Calculations on YbIn(100)/NaN3(01-12) with r2SCAN+rVV10 (remark: this method failed a lab check: work of separation) yield a work of separation W_sep of 1.17 J/m². With r2SCAN+rVV10, we obtain for P-3m1 SrMg2Bi2(10-11) on Pmn21 Te2SO7(010) a work of separation W_sep of 0.322 J/m², a shortest interatomic distance across the interface of 2.04 angstrom and a potential step due to the interface dipole of -0.925 eV. With r2SCAN+rVV10, we obtain for Pm-3m YAg(110) on P-3m1 HfS2(0001) (remark: this method failed a lab check: work of separation) a work of separation W_sep of 1.55 J/m². Calculations on Si(110)/Ag2GeO3(001) with r2SCAN+rVV10 yield a work of separation W_sep of 2.57 J/m², a shortest interatomic distance across the interface of 1.65 angstrom and a potential step due to the interface dipole of -0.55 eV.